r²SCAN+D3(BJ)-ATM run on Y3Ga5O4 (C2) finished: cell volume (24 atoms) = 421.2 Å³
r2SCAN meta-GGA run on Ti4Te3Se (C2) finished: cell volume (16 atoms) = 323.7 Å³, volume per atom = 20.23 Å³
DFT (PBE) run on CoSbAs (Fdd2) finished: cell volume = 861.1 Å³, number of formula units Z = 16, volume per atom = 17.94 Å³
HSE06 hybrid DFT run on Na2TlInTe4 (I-4) finished: cell volume = 632.0 Å³, number of atoms in the cell = 16
PET-OMAD-S (machine-learned potential) run on Si7C (Cm) finished: cell volume = 282.1 Å³, number of formula units Z = 2, volume per atom = 17.63 Å³
DFT (PBEsol) run on ZrCuSiP (P4/nmm) finished: cell volume (Z = 2) = 118.6 Å³
r2SCAN meta-GGA run on Sc2MgMo (Pmmm) finished: cell volume (Z = 1) = 84.96 Å³
PET-OMAD-S (machine-learned potential) run on thallium monosulfide (I4/mcm) finished: cell volume (32 atoms) = 754.7 Å³, volume per atom = 23.58 Å³
DFT (PBEsol) run on NaLaSn2O6 (P4/mmm) finished: cell volume (Z = 1) = 132.1 Å³
DFT (PBEsol) run on Ba2As5P (Cm) finished: cell volume = 424.1 Å³, number of atoms in the cell = 16, volume per atom = 26.51 Å³
DFT-LDA run on double perovskite Sr2AlTaO6 (Fm-3m) finished: cell volume = 457.0 Å³, number of formula units Z = 4
DFT-LDA run on TiCo2Hg (Fm-3m) finished: cell volume = 208.3 Å³, number of atoms in the cell = 16, volume per atom = 13.02 Å³